FeNi$_{9}$Zn$_{2}$ in P4/mmm, #123, pressure: 7.5 GPa / r2SCAN meta-GGA / a-axis length 3.488 angstrom / unit-cell parameter c 10.44 angstrom / density ρ 9.343 g/cm^3 / mean nearest-neighbor separation 2.453 angstrom / minimum first-shell coordination distance d$_{min}$ of Zn 2.465 angstrom / distance from Zn to its farthest first-shell neighbor 2.486 angstrom
SmMn$_{6}$Sn$_{6}$ in P6/mmm, #191 / r2SCAN meta-GGA (remark: 4f moments left out) / volume scaling exponent of the magnetic moment 0.65 / K 59.9 GPa
hexagonal rubidium magnesium trifluoride, F self-interstitial (F$_\text{i}$) / HSE06 hybrid DFT / trap level E$_{t}$ − E$_{v}$ (+/0) 1.26 eV / trap depth E$_{c}$ − E$_{t}$ (+/0) 8.04 eV / trap level E$_{t}$ − E$_{v}$ (0/-) 3.08 eV / trap depth E$_{c}$ − E$_{t}$ (0/-) 6.22 eV
vanadium difluoride (VF$_{2}$) in P4$_{2}$/mnm, #136 / r2SCAN+U / in-plane (ab) electron effective mass 0.60 m0 / m$_{e}$* along c 0.56 m0
Ca$_{2}$Rh$_{3}$PdSb$_{4}$ in P-4m2, #115 / r2SCAN meta-GGA / DOS at E$_{F}$ 0.51 per eV per atom
Pd2In3 in P-3m1, (10-10) surface, ending in half a plane of In over PdIn / r2SCAN meta-GGA / Δz of surface In (positive away from the slab center) 0.00 angstrom
lithium triniobate (LiNb$_{3}$O$_{8}$) in P2$_{1}$/c, #14 / HSE06+D3 / ε$_{inf}$ 4.82
CaCuIn in Pnma, #62 / r2SCAN meta-GGA / average Bader volume of Ca 14.8 Å³ / average Bader volume of Cu 22.9 Å³ / average Bader volume of In 28.5 Å³
La5Pt2Si2 in Cmce / r2SCAN meta-GGA / average Bader volume of La 23.7 Å³ / average Bader volume of Pt 34.1 Å³ / average Bader volume of Si 29.5 Å³
germanium(IV) oxide (GeO$_{2}$) in P4$_{2}$/mnm, #136, interstitial Ti (Ti$_\text{i}$) diffusion, rutile, doubly positive / r2SCAN meta-GGA (remark: At the highest saddle the closed shell isn't the lowest electronic state) / migration barrier along [0 0 1] 2.11 eV / upper bound on the 3D migration barrier 2.28 eV
ScZrZn2 in Cmcm, (010) surface, 4.7 Å film / BEEF-vdW / electronic DOS in a window of about ±0.2 eV centered on the Fermi energy 1.486 states/eV per atom
Cs$_{2}$Na$_{3}$TlO$_{4}$ in P2$_{1}$/c, #14 / r2SCAN shifted to the HSE06 gap / n(589 nm) at 26° from the a axis 1.94 / real part of the refractive index for E ∥ b at 589 nm 1.94 / RI at 589 nm (47° from the c axis) 1.97